| formula | symmetry | functional | result |
|---|---|---|---|
| tetragonal MoRh6Zn | P4/mmm | r²SCAN | N_4d(EF) of Mo in states/(eV·Mo atom) 0.69; N_4d(EF) of Rh in states/(eV·Rh atom) 0.87; N_3d(EF) of Zn in states/(eV·Zn atom) 0.041 |
| orthorhombic AuCaSi3Y | Fmmm | r²SCAN | N_3d(EF) of Ca in states/(eV·Ca atom) 0.49; N_4d(EF) of Y in states/(eV·Y atom) 0.85; N_5d(EF) of Au in states/(eV·Au atom) 0.066; N_3p(EF) of Si in states/(eV·Si atom) 0.15 |
| tetragonal Ir2LaScZr | I-4m2 | r²SCAN | N_5d(EF) of La in states/(eV·La atom) 1.28; N_4f(EF) of La in states/(eV·La atom) 0.10; N_3d(EF) of Sc in states/(eV·Sc atom) 0.67; N_4d(EF) of Zr in states/(eV·Zr atom) 1.06; N_5d(EF) of Ir in states/(eV·Ir atom) 0.21 |
| tetragonal Hf3Pt5 | P4/mmm | r²SCAN | N_5d(EF) of Hf in states/(eV·Hf atom) 0.45; N_5d(EF) of Pt in states/(eV·Pt atom) 0.15 |
| tetragonal CoLaP2Rh | I-4m2 | r²SCAN | N_5d(EF) of La in states/(eV·La atom) 0.61; N_4f(EF) of La in states/(eV·La atom) 0.11; N_3d(EF) of Co in states/(eV·Co atom) 0.53; N_4d(EF) of Rh in states/(eV·Rh atom) 0.42; N_3p(EF) of P in states/(eV·P atom) 0.28 |
| Cr2Rh9Pt | P-1 | r²SCAN | N_3d(EF) of Cr in states/(eV·Cr atom) 0.86; N_4d(EF) of Rh in states/(eV·Rh atom) 1.01; N_5d(EF) of Pt in states/(eV·Pt atom) 0.68 |
| orthorhombic Mg5Pd | Pmma | r²SCAN | N_4d(EF) of Pd in states/(eV·Pd atom) 0.15 |
| ScNiPt4Ga2 | P4/mmm | r²SCAN | N_3d(EF) of Sc in states/(eV·Sc atom) 0.23; N_3d(EF) of Ni in states/(eV·Ni atom) 0.92; N_5d(EF) of Pt in states/(eV·Pt atom) 0.19; N_4s(EF) of Ga in states/(eV·Ga atom) 0.053; N_4p(EF) of Ga in states/(eV·Ga atom) 0.25 |
| hexagonal Au3YZn2 | P63/mmc | r²SCAN | N_4d(EF) of Y in states/(eV·Y atom) 0.69; N_5d(EF) of Au in states/(eV·Au atom) 0.065; N_3d(EF) of Zn in states/(eV·Zn atom) 0.006 |
| BaAg3Si | P4/nmm | r²SCAN | N_5d(EF) of Ba in states/(eV·Ba atom) 0.86; N_4d(EF) of Ag in states/(eV·Ag atom) 0.032; N_3p(EF) of Si in states/(eV·Si atom) 0.25 |
| TiNiP | P21/m | r²SCAN | N_3d(EF) of Ti in states/(eV·Ti atom) 1.35; N_3d(EF) of Ni in states/(eV·Ni atom) 0.60; N_3p(EF) of P in states/(eV·P atom) 0.12 |
| PdPtAuIn | Pmmm | r²SCAN | N_4d(EF) of Pd in states/(eV·Pd atom) 0.093; N_5d(EF) of Pt in states/(eV·Pt atom) 0.11; N_5d(EF) of Au in states/(eV·Au atom) 0.036; N_5s(EF) of In in states/(eV·In atom) 0.097; N_5p(EF) of In in states/(eV·In atom) 0.16 |
| monoclinic CHfTi | C2/m | r²SCAN | N_5d(EF) of Hf in states/(eV·Hf atom) 0.59; N_3d(EF) of Ti in states/(eV·Ti atom) 0.89; N_2p(EF) of C in states/(eV·C atom) 0.067 |
| monoclinic Hf2Ni6Pt | C2/m | r²SCAN | N_5d(EF) of Hf in states/(eV·Hf atom) 0.52; N_3d(EF) of Ni in states/(eV·Ni atom) 0.77; N_5d(EF) of Pt in states/(eV·Pt atom) 0.34 |
| NdBC | P212121 | r²SCAN | N_5d(EF) of Nd in states/(eV·Nd atom) 0.43; N_2p(EF) of B in states/(eV·B atom) 0.097; N_2p(EF) of C in states/(eV·C atom) 0.099 |
| rhombohedral Co2Te3 | R-3c | r²SCAN | N_3d(EF) of Co in states/(eV·Co atom) 0.36; N_5s(EF) of Te in states/(eV·Te atom) 0.016; N_5p(EF) of Te in states/(eV·Te atom) 0.21 |